Calculated properties

YHf$_{2}$N$_{3}$ (space group C2/m) was studied in r2SCAN, where its density of electronic states g(E) within roughly 0.4 eV on either side of the Fermi level equals 0.239 states/eV per atom.
Within LDA, Y$_{6}$Al$_{3}$O$_{2}$ (space group I4/mmm) is found to have a density of electronic states g(E) within roughly 0.4 eV on either side of the Fermi level of 0.609 states/eV per atom.
Ta2PdNiSi4 (space group Pm) was studied in PBEsol, where its density of electronic states g(E) within roughly 0.4 eV on either side of the Fermi level equals 0.399 states/eV per atom.
A neutral C vacancy (V$_\text{C}$) (site 1 of 5) in Hf$_{6}$TiC$_{5}$N$_{2}$ (space group Cm) (periodic cell with 42 atoms) was studied in HSE06 (remark: doubtful: the average over energy may be far from the value at the Fermi level itself, and can even change the other way), where its density of electronic states g(E) within roughly 0.4 eV on either side of the Fermi level equals 0.157 states/eV per atom.